Simulation summary

BaZn2Si2O7 (space group Cmcm) / strained cells' stresses (r2SCAN) / longitudinal elastic constant supplied to AMSET 137 GPa